When the (010) surface of monoclinic KCaBrI2 [P2_1/m, monoclinic] (6.9 Å slab) is calculated with hybrid DFT (HSE06), the surface electron affinity is 2.16 eV. When the (110) surface of K2HgO2 [I4/mmm] (ending in K2HgO2 over K2HgO2, from the bulk band edges) is calculated with hybrid DFT (HSE06), the surface electron affinity is 1.59 eV.